Ru4NiP3 (space group #186) by DFT-r2SCAN => G-modulus 93.9 GPa, Young modulus 249 GPa, Poisson ratio (ν) 0.33, volumetric mass density 8.66 g/cm3, bulk modulus −V(∂P/∂V) 241 GPa, universal anisotropy index (5G_V/G_R + K_V/K_R − 6) 0.45